1. ThNAt (P4/nmm, #129): r2SCAN+D4 total magnetic moment 0.00 μB per formula unit
2. BaLa3O2 (R-3m, #166): r²SCAN total magnetic moment 0.00 μB per formula unit
3. Sb4B2O9 (Pmmn): HSE total magnetic moment 0.00 μB per formula unit
4. Co2InP2 (I4/mmm, #139): GGA-PBEsol total magnetic moment 0.00 μB per formula unit
5. ErCd4 (Imma, #74): r²SCAN (remark: 4f moments left out) total magnetic moment 0.00 μB per formula unit
6. niobyl phosphate (I-4m2, #119): r²SCAN total magnetic moment 0.00 μB per formula unit
7. MgIn2SiN4 (P21/m): r²SCAN total magnetic moment 0.00 μB per formula unit
8. rhenium ditelluride (P-3m1, #164): rev-vdW-DF2 (remark: another spin order may be lower) total magnetic moment 1.03 μB per formula unit
9. Nd2CrN2S (Pmmn): HSE (remark: 4f moments left out) total magnetic moment 0.00 μB per formula unit
10. K2ZnGeTe4 (I-42m, #121): r2SCAN+rVV10 total magnetic moment 0.00 μB per formula unit
11. BaSn3O4 (P-62c, #190): r2SCANh total magnetic moment 0.00 μB per formula unit
12. CrWCl5F (P1, #1): HISS (remark: not the ground state) total magnetic moment 0.00 μB per formula unit
13. Zn4ThN4 (P-3m1, #164): HSE total magnetic moment 0.00 μB per formula unit
14. PtGe3O8 (Cmmm, #65): HSE total magnetic moment 0.00 μB per formula unit
15. RbMnS2 (C2/m, #12): GGA-PBE total magnetic moment 0.00 μB per formula unit
16. GdNpSe4 (Imm2, #44): r2SCAN+rVV10 total magnetic moment 0.00 μB per formula unit
17. ZnCo2S4 (Pnma, #62): r²SCAN total magnetic moment 0.00 μB per formula unit
18. Np2TaRh9 (P-3m1): HSE (remark: another spin order may be lower) total magnetic moment 5.90 μB per formula unit
19. B1 thorium monoantimonide: r2SCAN+rVV10 total magnetic moment 0.00 μB per formula unit
20. Mg11La5Co6 (Cmmm): GGA-PBE (remark: another spin order may be lower) total magnetic moment 1.25 μB per formula unit
21. K2CaMgBi2 (Pccm): r2SCAN+rVV10 total magnetic moment 0.00 μB per formula unit
22. Ag3Mg4Mo6O24 (P-1): r²SCAN total magnetic moment 1.00 μB per formula unit
23. BiCuVO6 (P1): r2SCAN+rVV10 total magnetic moment 0.19 μB per formula unit
24. CeAg3Sb2 (P-3m1, #164): r²SCAN (remark: another spin order may be lower) total magnetic moment 0.99 μB per formula unit